{"compound": "Zr2As3Se", "space_group": "No. 99", "method": "r²SCAN", "average interband ε₂ between 800 and 2500 nm": 13}
{"compound": "pyrochlore Hg2Mn2SF6", "method": "r2SCAN+U", "energy above the ground-state hull [meV per atom]": 0.0, "crystal density [g/cm^3]": 6.54, "E_form (SOC) [eV atom⁻¹]": -2.157}
{"compound": "TmAG", "space_group": "No. 6", "method": "r²SCAN", "remark": "4f moments left out", "total magnetic moment per atom [μ_B/atom]": 0.00}
{"compound": "hexagonal BaAg5(11-21)/orthorhombic iron diphosphide (010)", "method": "r2SCAN+rVV10 with HSE06 band edges", "remark": "this method failed a lab check: a barrier's change between two metals on one substrate", "n-SBH [eV]": 0.34, "p-SBH [eV]": 1.28}
{"compound": "Y2PtZn3", "space_group": "Pmm2", "method": "r²SCAN", "computed band gap in the presence of spin-orbit coupling [eV]": 0.00}
{"compound": "Mg5Sn6", "space_group": "No. 71", "method": "r²SCAN", "unscreened free-carrier plasma energy ħω_p [eV]": 8.24, "minimum Drude plasma frequency over polarization directions [eV]": 7.61, "lowest plasmon excitation energy [eV]": 12.83, "LSPR quality factor −ε′/ε″ (λ = 633 nm)": 5.2, "solar energy absorption of an opaque layer [%]": 14, "luminous transmittance T_lum for a 10 nm thin film [%]": 44}
{"compound": "zinc-blende beryllium telluride (110)/cubic germanium(110) junction", "method": "r2SCAN+rVV10", "hole barrier from BeTe into Ge [eV]": -0.91}
{"compound": "Sn5Si3", "space_group": "No. 115", "method": "MACE-MPA-0 (machine-learned potential)", "softest optical mode frequency at q = 0 (negative if unstable) [1/cm]": 29.84}